Simulation summary

When trigonal HgBe4TeSe3 (P3m1) (temperature: 300) is calculated with Boltzmann equation in r²SCAN, the κ_l,avg (300 K, phonon BTE, r2SCAN) is 13.65 W m-1 K-1, the average frequency-normalised phonon broadening at 300 K at the r2SCAN level is 0.7 % and the Wigner coherence term as a fraction of the total lattice thermal conductivity at 300 K (r2SCAN, Boltzmann transport) is 0.53 %.